C6H11NO3S (C2, no. 5) | DFT (r2SCAN) | r2SCAN gap without SOC: 4.65 eV
C4H12FeN10S4 (P-1) | DFT (r2SCAN) | r2SCAN gap without SOC: 2.03 eV
BaMoO6Se (P2_1/c, no. 14) | DFT (r2SCAN) | r2SCAN gap without SOC: 3.42 eV
Cl6InMgY (P-31c, no. 163) | DFT (r2SCAN) | r2SCAN gap without SOC: 3.84 eV
CdB5O7F3 (Cmc21) | DFT (r2SCAN) | r2SCAN gap without SOC: 5.33 eV
Li3PaSn2S6 (C2/m) | DFT (r2SCAN) | r2SCAN gap without SOC: 1.04 eV
C6H12CaO14P2 (P-1, no. 2) | DFT (r2SCAN) | r2SCAN gap without SOC: 3.73 eV
F5PdY (P-1, no. 2) | DFT (r2SCAN) | r2SCAN gap without SOC: 1.83 eV
Cs4Sn2Te7 (C2/c, no. 15) | DFT (r2SCAN) | r2SCAN gap without SOC: 1.52 eV
Na8P4Sn (Fd-3m, no. 227) | DFT (r2SCAN) | r2SCAN gap without SOC: 0.98 eV
SrNi(CN)4·5H2O (C2/m, no. 12) | DFT (r2SCAN) | r2SCAN gap without SOC: 2.15 eV
C15H10F2O (P-1) | DFT (r2SCAN) | r2SCAN gap without SOC: 2.14 eV
Ag3AlS3 (P2_1/c, no. 14) | DFT (r2SCAN) | r2SCAN gap without SOC: 0.87 eV
MgO6PdPt2 (Cmmm, no. 65) | DFT (r2SCAN) | r2SCAN gap without SOC: 0.98 eV
aluminum monosulfide (C2/m, no. 12) | DFT (r2SCAN) | r2SCAN gap without SOC: 2.15 eV
Ag5AsSe4 (P1, no. 1) | DFT (r2SCAN) | r2SCAN gap without SOC: 1.08 eV
F6KNaSn (P312, no. 149) | DFT (r2SCAN) | r2SCAN gap without SOC: 6.52 eV
CsGaO2 (Cmce) | DFT (r2SCAN) | r2SCAN gap without SOC: 3.76 eV
C6H8Na2O11S2 (P-1, no. 2) | DFT (r2SCAN) | r2SCAN gap without SOC: 3.52 eV
SSe3Sn2 (P-1, no. 2) | DFT (r2SCAN) | r2SCAN gap without SOC: 0.74 eV
As4Ba3Ge (Pnma, no. 62) | DFT (r2SCAN) | r2SCAN gap without SOC: 0.86 eV
F9Rb3Sc2 (R-3c, no. 167) | DFT (r2SCAN) | r2SCAN gap without SOC: 7.44 eV
F6HHgRb (P-1, no. 2) | DFT (r2SCAN) | r2SCAN gap without SOC: 1.36 eV
C8H9N3 (P21/c) | DFT (r2SCAN) | r2SCAN gap without SOC: 3.05 eV